Simulation summary

crystal & symmetry & functional & net moment [μB/formula unit] \\
\hline
Sn2GeBr6 & R-3m & r²SCAN+rVV10 & 0.00 \\